## Zr5Ni2Pd (P-4m2)
SevenNet-0 (machine-learned potential) results
volume of the unit cell: 146.8 Å³
number of formula units Z: 1

## LiCuTa2O6 (R3)
GGA-PBE results
volume of the unit cell (hexagonal axes): 329.7 Å³
number of atoms in the cell: 30
volume per atom: 10.99 Å³

## beta-Nb2N
GGA-PBEsol results
volume of the unit cell: 118.7 Å³
number of formula units Z: 3
volume per atom: 13.19 Å³

## HgN2 (C2/m)
GGA-PBEsol results
volume of the unit cell (Z = 2): 153.4 Å³
volume per atom: 25.56 Å³

## SnSi3 (Pmmn)
GFN1-xTB (tight binding) results
volume of the unit cell: 193.3 Å³
number of formula units Z: 2

## Ag2Pb2US6 (C2/m)
r²SCAN+rVV10 results
volume of the unit cell: 553.3 Å³
number of formula units Z: 2

## Ga4In3P5As2 (R3m)
r²SCAN results
volume of the unit cell (hexagonal axes, 42 atoms): 977.8 Å³

## SrCu2O2 (I41/amd)
PET-OMat-S (machine-learned potential) results
volume of the unit cell (20 atoms): 300.0 Å³

## CuSbBr4 (P2/m)
GGA-PBE results
volume of the unit cell (Z = 1): 187.0 Å³

## InGaN2 (P-4m2)
WC results
volume of the unit cell: 53.34 Å³
number of formula units Z: 1

## MgAl2SnN4 (P-421c)
r²SCAN results
volume of the unit cell (Z = 8): 772.5 Å³

## Sc5YN6 (P4/mmm)
GGA-PBEsol results
volume of the unit cell: 141.2 Å³
number of atoms in the cell: 12
volume per atom: 11.76 Å³